1. C6H10CuN8O6 in P-1, #2: r²SCAN+rVV10 energy above hull 8 meV/atom, cohesive energy 4.79 eV/atom, density 2.12 g/cm³
2. amorphous Hf61Ta31Ba8 oxide: r²SCAN+rVV10 (remark: a learned potential made the glass; this method failed its lab check; its conductivities tend to be low) Allen-Feldman thermal conductivity at 300 K 0.735 W/(m K), thermal diffusivity at 300 K 0.308 mm²/s
3. Mn2CrSbS6 in Cm, #8: r²SCAN+rVV10 (remark: the magnetic order is undecided) largest atomic moment 4.22 μB, magnetisation 0.63 T, size of the spin polarisation at Fermi level 100 %, lead of parallel spins over the best other order 3 meV per magnetic atom
4. IrAl3 in Cmcm, #63: r²SCAN mean Bader charge (Ir) -4.39 e, mean Bader charge (Al) 1.46 e
5. SrMg2Sb2 in P-3m1, #164, antisite Mg on the Sr sublattice, in the growth that favours it most: r²SCAN+rVV10 with HSE06 band edges formation energy with Fermi level in mid gap 0.41 eV
6. Pb5Se4Te in R-3m, +2% biaxial strain in the (0001) plane, other dimensions held: HSE06 lowest optical phonon at the zone centre (negative if imaginary) -39.14 cm⁻¹
7. Ni2Pd2Si in Cmmm, #65, 3 + 3 superlattice: r²SCAN density of states within about 0.4 eV of the Fermi level 0.734 states/eV per atom
8. YTa3O9 in P2_1/m, #11: G0W0 with spin-orbit coupling calculated band gap 5.21 eV
9. La2Pd6Zn in P-3m1, #164: r²SCAN volume 18.9 Å³ per atom
10. VSbSe3 in Pnma, #62, at 300 K: r²SCAN+rVV10 lattice thermal conductivity (a) 1.5 W/(m K), lattice thermal conductivity (b) 5.7 W/(m K), lattice thermal conductivity (c) 0.88 W/(m K)
11. Nb2FeGe2 in C2/m, #12: r²SCAN electrons per atom (filled shells, Nb 4d) 4.3, band centre from the Fermi level (filled shells, Nb 4d) -2.58 eV, electrons per atom (filled shells, Fe 3d) 6.9, band centre from the Fermi level (filled shells, Fe 3d) -2.36 eV, electrons per atom (filled shells, Ge 4s) 1.3, band centre from the Fermi level (filled shells, Ge 4s) -9.95 eV
12. wurtzite AlN, interstitial H: r²SCAN with HSE06 band edges transition level above valence band (+1/-1) 3.20 eV, transition level below conduction band (+1/-1) 2.40 eV
13. HfPtAu in P4/mmm, #123: r²SCAN mean Bader charge (Hf) 1.94 e, mean Bader charge (Pt) -1.05 e, mean Bader charge (Au) -0.89 e
14. KTbS2 in R-3m, #166, Cl dopant on a S site: HSE06 (remark: 4f levels left out) transition level above valence band (+1/0) 3.13 eV, transition level below conduction band (+1/0) 0.06 eV
15. SrCa2Ag in Cmcm, #63: r²SCAN shear modulus 6.8 GPa, Young's modulus 18.4 GPa, Poisson ratio 0.35, density 3.09 g/cm³, hydrostatic bulk modulus 20.6 GPa, universal anisotropy index 3.1
16. rhombohedral RbErO2 (10-14)/cubic gallium antimonide (110) stack: r²SCAN+rVV10 with HSE06 band edges (remark: 4f levels left out) valence offset (film less substrate) -2.40 eV, conduction offset (film less substrate) 2.08 eV
17. ordered Ba0.5Sr0.5ZnF4 in I-4, #82: r²SCAN shifted to the HSE06 gap onset of direct absorption at 1 per μm 7.70 eV, calculated onset above band gap 0.27 eV, onset of direct absorption at 10 per μm 8.55 eV, direct absorption at 589 nm 0.00 per μm, efficiency of an ideal solar cell 0.5 μm thick by direct absorption 0.0 %
18. Na2AcOsO6 in P2_1/c, #14: r²SCAN states at the Fermi level 0.32 per eV per atom
19. Ga2B2NAs3 in Cm, #8: LAK (remark: doubtful: it includes the strain energy of another functional's geometry) formation energy 0.10 eV per atom
20. AgTaS3 in Cmcm, #63: r²SCAN shear modulus 38.7 GPa, Young's modulus 102 GPa, Poisson ratio 0.32, density 6.86 g/cm³, hydrostatic bulk modulus 88.1 GPa, universal anisotropy index 3.6; vs experimental value: AgTaS3 (phase not stated): density = 6.82 g/cm³ (orthorhombic, layered)
21. C14H3F4(0001) surface in P-6, #174: r²SCAN surface energy 0.18 J/m²
22. MnNi3Al4 in R-3m, #166: r²SCAN magnetic moment 0.00 μB per atom
23. Cs2TlCeF6 in Fm-3m, #225: r²SCAN+U energy above hull 56 meV/atom, density 5.00 g/cm³
24. RbHg2F in Cmcm, #63: r²SCAN+rVV10 field gradient Vzz (Rb) 7.34 ×10²¹ V/m², field gradient's asymmetry (Rb) 0.03, quadrupole coupling size (Rb) 23.7 MHz, highest NQR line (Rb) 11.8 MHz, field gradient Vzz (F) 1.46 ×10²¹ V/m², field gradient's asymmetry (F) 0.10
25. diamond cubic Si in Fd-3m, #227, substitutional Fe, in the growth that favours it most: r²SCAN with HSE06 band edges (remark: further charges may be stable) formation energy with Fermi level at valence band top (charge 0) 3.38 eV, formation energy with Fermi level at valence band top (charge -1) 4.12 eV, formation energy with Fermi level at valence band top (charge -2) 5.48 eV
26. AgCu2NbSe4 in P-42m: r²SCAN+rVV10 (remark: without LO-TO splitting) highest zone-center phonon 308 cm⁻¹
27. melt-quenched amorphous tantalum barium oxide (Ta0.95Ba0.05O2.425): r²SCAN with HSE06's shift (remark: a learned potential made the glass) calculated Tauc gap 4.593 eV, refractive index at 633 nm 2.079
28. LuFe5P3 in Pnma, #62: r²SCAN mean Bader charge (Lu) 1.67 e, mean Bader charge (Fe) 0.41 e, mean Bader charge (P) -1.23 e
29. PdNi3Au3In3 in P3m1, #156, -2.4% biaxial strain in the (0001) plane, other dimensions held: r²SCAN (remark: doubtful) energy relative to the unstrained cell 19.75 meV/atom
30. MnNi5Si in P4/mmm: r²SCAN resistivity times mean free path along worst axis 10.1 ×10⁻¹⁶ Ω m², spin polarisation of current 46 %
31. Mg8NiPt2 in C2/m, #12: r²SCAN field gradient Vzz (Ni) -1.48 ×10²¹ V/m², field gradient's asymmetry (Ni) 0.22, quadrupole coupling size (Ni) 5.79 MHz, highest NQR line (Ni) 2.92 MHz
32. Li2Ba2TcO6 in R-3m, #166: r²SCAN nearest neighbours (Li–O) 1.79 Å, nearest neighbours (Tc–O) 1.91 Å, nearest neighbours (Ba–O) 2.88 Å